r2SCAN+rVV10 with HSE06 band edges run on α-arsenic tritelluride, O replacing Te, Wyckoff 4i, x = 0.28, y = 0, z = 0.34, growth conditions giving the defect its lowest formation energy (remark: further charges may be stable) finished: ΔEf(q = 0) with the Fermi energy at the VBM = 1.00 eV, ΔEf(q = -2) with the Fermi energy at the VBM = 2.27 eV
r²SCAN run on NbZrHf6 in No. 38 finished: DOS at EF with SOC = 0.85 per eV per atom, cohesive energy with SOC = 5.93 eV per atom
r²SCAN run on Y6InAl2 in Immm finished: volume-specific absorption cross-section σ_abs/V of a small sphere in H₂O (400–700 nm) = 23 μm²/μm³, volume-specific absorption cross-section σ_abs/V of a small sphere in H₂O (700–1350 nm) = 5.6 μm²/μm³
r²SCAN run on Ga3CrY3Ge2 in No. 189 finished: Vzz(Y) = -3.00 ×10²¹ V/m², ηQ(Y) = 0.92, Vzz(Cr) = -2.07 ×10²¹ V/m², ηQ(Cr) = 0.00, modulus of the chromium nuclear quadrupole coupling e²Qq/h = 7.52 MHz, position of the highest-frequency peak in the chromium NQR spectrum = 3.76 MHz
r2SCAN+rVV10 with HSE06 band edges run on barium stannate (100) (Pm-3m) grown on barium orthovanadate (0001) (R-3m) finished: valence-band offset (BaSnO3 minus Ba3V2O8) = 0.90 eV, conduction-band offset (BaSnO3 minus Ba3V2O8) = -1.86 eV
r2SCAN with HSE06 band edges run on barium hexafluorohafnate in No. 67, Al replacing Hf (remark: further charges may be stable) finished: free-to-bound emission linewidth at room temperature (electron capture in charge state 0) = 0.96 eV
r²SCAN run on GaZn2Zr3 in No. 65 finished: density of states at the Fermi level = 0.61 per eV per atom
r²SCAN run on NiErSi3 in No. 65 finished: pressure coefficient of the highest-frequency mode = 4.5 cm-1/GPa, Grüneisen constant of the highest-frequency vibration = 1.23, lowest Grüneisen parameter among modes from 50 cm-1 upward = 0.8, elastic bulk modulus = 130 GPa
vdW-DF3-opt2 run on BiLaOSeS in No. 129 finished: magnetization M = 0.00 Bohr magnetons per atom
r²SCAN run on Pt3Ca2O8 in No. 166 finished: electron effective mass m* = 1.70 m_0
r²SCAN run on SrPtCd in Pnma finished: second-order elastic constant C44 = 38.6 GPa, second-order elastic constant C55 = 23.5 GPa, second-order elastic constant C66 = 28.6 GPa
EAM (force field) run on Pt2Ni in No. 65 finished: mean atomic volume = 13.5 Å³/atom
HSE06 run on PuULi2N4 in No. 119 finished: calculated electronic band gap = 1.96 eV
r²SCAN run on MgMn6Sn6 in P6/mmm finished: average Bader volume per Mg atom = 7.5 Å^3, average Bader volume per Mn atom = 14.2 Å^3, average Bader volume per Sn atom = 25.9 Å^3
TM run on (001)-oriented RbSb surface in No. 19, 12.7 Å thin film (remark: doubtful: it includes the strain energy of another functional's geometry) finished: surface energy σ = 0.20 J/m2
r2SCAN+rVV10 run on LaPd2Al2 in P4/nmm, (102) surface finished: surface energy σ = 1.52 J/m2
r2SCAN with HSE06 band edges run on GaHg2AgS4 in No. 121, Ga vacancy (remark: further charges may be stable) finished: zero-phonon energy for hole capture at a centre of charge +2 = 0.70 eV, Franck–Condon shift for hole capture at charge +2 = 0.69 eV
PBE0, of the electrons alone, at long wavelengths run on ordered Sr0.8Ca0.2O in No. 87 finished: optical anisotropy Δn = 0.001, refractive index (RI) = 1.831
r²SCAN run on BiGdTe3 in No. 160 finished: shear modulus G = 15 GPa, E-modulus = 36 GPa
r2SCAN+U run on VTi2O4 in No. 15 finished: mean atomic volume = 11.3 Å³/atom
r2SCAN+rVV10 run on niobium diarsenide (001) (C2/m)/silver phosphate (110) (P-43n) interface finished: shortest interatomic distance across the interface = 1.99 Å, interface dipole barrier = -1.01 eV
r2SCAN+D3(BJ) run on ZrSe2Br2 in C2/m finished: mean atomic volume = 27.6 Å³/atom
r²SCAN run on Sn2MgO5 in No. 63 finished: root-mean-square displacement of Mg along one axis at 0 K = 0.051 Å, root-mean-square displacement of Sn along one axis at 0 K = 0.030 Å, root-mean-square displacement of O along one axis at 0 K = 0.056 Å
r²SCAN run on Zn2Ir3Mn in No. 65 finished: second-order elastic constant C44 = 145 GPa, second-order elastic constant C55 = 142 GPa, second-order elastic constant C66 = 60.5 GPa
HSE06 + spin-orbit coupling run on BaTi4O9 in Pmmn, holes (remark: The holes are so heavy that they may hop rather than move in bands, which the calculation assumes) finished: peak thermoelectric power factor per relaxation time at room temperature = 14 ×10¹⁰ W/(m K² s), peak thermoelectric power factor per relaxation time at 600 K = 21 ×10¹⁰ W/(m K² s), peak thermoelectric power factor per relaxation time at 900 K = 24 ×10¹⁰ W/(m K² s)
r²SCAN run on IrMgYb2O6 in No. 148 finished: formation enthalpy = -2.52 eV per atom
r²SCAN run on La2ScAlO6 in P21/c finished: second-order elastic constant C44 = 102 GPa, second-order elastic constant C55 = 106 GPa, second-order elastic constant C66 = 93.0 GPa, second-order elastic constant C15 = -0.6 GPa, second-order elastic constant C25 = 9.7 GPa, second-order elastic constant C35 = -11.4 GPa
r²SCAN run on Hf3Zr3MnSb2 in P-62m finished: density of states at the Fermi level = 0.44 per eV per atom
r²SCAN run on (13-3)-oriented Zn3SeS2 surface in No. 9, Zn3SeS2-terminated, with Zn3SeS2 beneath, from the bulk band edges finished: surface IP = 6.17 eV
HSE06 run on Ir3Ru3V2 in No. 166, 2/2 superlattice finished: formation enthalpy = -0.37 eV per atom
r2SCAN+rVV10 and r2SCAN run on CaSr2P4 in No. 43 finished: position of the strongest Raman peak = 350 cm-1, percent area of the most intense Raman band = 18, Raman scattering efficiency S of the strongest mode = 2500 ×10⁻⁹ per cm per sr, total Raman scattering efficiency = 14000 ×10⁻⁹ per cm per sr, average electronic permittivity εel = 8.52
r2SCAN+rVV10 shifted to the HSE06 gap run on ordered Rb0.5Li0.5PbCl3 in No. 146 finished: refractive index perpendicular to the c axis at 589 nm = 1.96, refractive index at 589 nm for light polarized along c = 1.95